According to LDA, SrBaZrVO6 (space group F-43m) (remark: doubtful: it includes the strain energy of another functional's geometry) has an enthalpy of formation of -3.58 eV/atom.

According to r²SCAN, Sr2ZnO2(SeO4) (space group P2_1/c, #14) has an enthalpy of formation of -2.00 eV/atom.

According to HSE06, HgF2 (space group P3m1, #156) (remark: doubtful: it includes the strain energy of another functional's geometry) has an enthalpy of formation of -1.41 eV/atom. As measured, HgF2 (Fm-3m) has a formation enthalpy of -105 kcal/mol, or -1.52 eV/atom (298 K).

According to r²SCAN+rVV10, Cu2AsF (space group P2_1, #4) has an enthalpy of formation of -0.72 eV/atom.

According to r²SCAN, PrCrO3 (space group R-3c, #167) has an enthalpy of formation of -3.12 eV/atom.

According to r²SCAN+rVV10, Ag5Cl7 (space group P-1, #2) has an enthalpy of formation of -0.65 eV/atom.

At the r²SCAN level, Ba3ZrTi2O9 (space group P-3m1, #164) shows an enthalpy of formation of -3.46 eV/atom.

At the r²SCAN+rVV10 level, Sc2V3Sb4 (space group P6_3/mmc, #194) shows an enthalpy of formation of -0.49 eV/atom.

At the PBEsol level, SrMg2PtSi (space group I4mm, #107) shows an enthalpy of formation of -0.59 eV/atom.

According to r²SCAN+U+rVV10, CaMnIn2Cl6 (space group R-3, #148) has an enthalpy of formation of -1.67 eV/atom.

According to r²SCAN, Pd2O2F3 (space group C2/c, #15) has an enthalpy of formation of -1.05 eV/atom.

According to MACE-MPA-0 (machine-learned potential), KNaO (space group Cmce, #64) has an enthalpy of formation of -1.14 eV/atom.

According to r²SCAN, Sr2YRhO6 (space group Fm-3m, #225) has an enthalpy of formation of -2.51 eV/atom.

At the r²SCAN+rVV10 level, NiC (space group R-3m, #166) shows an enthalpy of formation of 0.16 eV/atom.

According to r²SCAN, Nb5Mo4Ni (space group P4/mmm, #123) has an enthalpy of formation of -0.10 eV/atom.

At the r²SCAN level, Ba4BiSbO8 (space group Cmmm, #65) shows an enthalpy of formation of -2.41 eV/atom.